| compound | space group | theory | remark | result |
|---|---|---|---|---|
| SrMnN$_3$ | Cmcm | r²SCAN | - | density of states at the Fermi level 0.26 per eV per atom |
| C$_{24}$H$_{12}$Cl$_4$N$_4$O$_2$S$_8$ | P-1 | r²SCAN+rVV10 | - | V$_{zz}$ at the O nucleus -14.3 ×10²¹ V/m²; asymmetry parameter η of the O EFG tensor 0.52; absolute value of eQV_zz/h at the oxygen nucleus 8.84 MHz; max. NQR freq. (O) 2.53 MHz |
| K$_2$Y$_4$Sn$_2$S$_{11}$ | P4/ncc | r²SCAN+rVV10 | - | average net Bader charge per K atom 0.86 e; average net Bader charge per Y atom 2.03 e; average net Bader charge per Sn atom 1.60 e; average net Bader charge per S atom -1.18 e |
| CrSnMoO6 | P42nm | r²SCAN+U | - | m$_h$* (ab plane) 3.7 m₀; hole effective mass along [001] 2.3 m₀ |
| Fe$_5$GaAl$_2$ | P4/mmm | TM | doubtful: it includes the strain energy of another functional's geometry | energy relative to the ordered I4/mmm structure 6.312 meV per atom |
| MnCo | Imma | r²SCAN | - | Mn magnetic moment 3.51 Bohr magnetons; Co magnetic moment 1.85 Bohr magnetons |
| Sr$_2$PdCu$_6$Si | R-3m | r²SCAN | - | density of states at the Fermi level 0.36 per eV per atom |
| Y4Mn7Ge6 | Im-3m | r²SCAN | - | elastic tensor component C$_{11}$ 148 GPa; elastic tensor component C$_{12}$ 48.6 GPa; elastic tensor component C$_{44}$ 65.8 GPa |